* gallium phosphite (Ga₂(HPO₃)₃) [P6₃/m, no. 176], at a temperature of 600 K: r²SCAN wavenumber below which vibrational modes carry 50% of the heat current 48 cm⁻¹, wavenumber below which vibrational modes carry 90% of the heat current 228 cm⁻¹
* CaMg₆ZnO₈ [P4/mmm, no. 123], at a temperature of 600 K: r²SCAN wavenumber below which vibrational modes carry 50% of the heat current 71 cm⁻¹, wavenumber below which vibrational modes carry 90% of the heat current 357 cm⁻¹
* YZnPO [R-3m], at 600 K: r²SCAN wavenumber below which vibrational modes carry 50% of the heat current 59 cm⁻¹, wavenumber below which vibrational modes carry 90% of the heat current 137 cm⁻¹
* barium nickel tantalate (Ba₃NiTa₂O₉) [P3̄m1, no. 164], at a temperature of 300 K: r2SCAN+U wavenumber below which vibrational modes carry 50% of the heat current 70 cm⁻¹, wavenumber below which vibrational modes carry 90% of the heat current 307 cm⁻¹
* MgTiIrGa [F4̄3m, no. 216], at a temperature of 600 K: r²SCAN wavenumber below which vibrational modes carry 50% of the heat current 73 cm⁻¹, wavenumber below which vibrational modes carry 90% of the heat current 144 cm⁻¹
* barium oxide (BaO) [P6₃/mmc, no. 194], at a temperature of 300 K: r2SCAN+rVV10 wavenumber below which vibrational modes carry 50% of the heat current 44 cm⁻¹, wavenumber below which vibrational modes carry 90% of the heat current 117 cm⁻¹
* thallium(III) fluoride (TlF₃) [Pnma, no. 62], at a temperature of 300 K: r²SCAN wavenumber below which vibrational modes carry 50% of the heat current 49 cm⁻¹, wavenumber below which vibrational modes carry 90% of the heat current 208 cm⁻¹
* PrCd3P3 [P63/mmc], at 300 K: r²SCAN wavenumber below which vibrational modes carry 50% of the heat current 50 cm⁻¹, wavenumber below which vibrational modes carry 90% of the heat current 113 cm⁻¹
* Zn5TeSe4 [I-4m2], at 600 K: r²SCAN wavenumber below which vibrational modes carry 50% of the heat current 40 cm⁻¹, wavenumber below which vibrational modes carry 90% of the heat current 98 cm⁻¹
* xenotime terbium phosphate, at a temperature of 600 K: r²SCAN wavenumber below which vibrational modes carry 50% of the heat current 72 cm⁻¹, wavenumber below which vibrational modes carry 90% of the heat current 178 cm⁻¹
* gadolinium hafnate (Gd₂Hf₂O₇) [C2/m, no. 12], at a temperature of 600 K: r²SCAN wavenumber below which vibrational modes carry 50% of the heat current 45 cm⁻¹, wavenumber below which vibrational modes carry 90% of the heat current 247 cm⁻¹
* Ba₆PdSe₅ [C2/m, no. 12], at a temperature of 300 K: r2SCAN+rVV10 wavenumber below which vibrational modes carry 50% of the heat current 44 cm⁻¹, wavenumber below which vibrational modes carry 90% of the heat current 90 cm⁻¹
* cadmium diarsenide (CdAs₂) [Pna2₁, no. 33], at a temperature of 600 K: r2SCAN+rVV10 wavenumber below which vibrational modes carry 50% of the heat current 25 cm⁻¹, wavenumber below which vibrational modes carry 90% of the heat current 80 cm⁻¹
* FeSn₂(BO₃)₂ [C2/m, no. 12], at a temperature of 300 K: r2SCAN+U+rVV10 wavenumber below which vibrational modes carry 50% of the heat current 46 cm⁻¹, wavenumber below which vibrational modes carry 90% of the heat current 182 cm⁻¹
* luzonite (Cu₃AsS₄), at a temperature of 300 K: r²SCAN wavenumber below which vibrational modes carry 50% of the heat current 42 cm⁻¹, wavenumber below which vibrational modes carry 90% of the heat current 75 cm⁻¹
* CuMnSnS₄ [Imma, no. 74], at a temperature of 600 K: r²SCAN wavenumber below which vibrational modes carry 50% of the heat current 41 cm⁻¹, wavenumber below which vibrational modes carry 90% of the heat current 101 cm⁻¹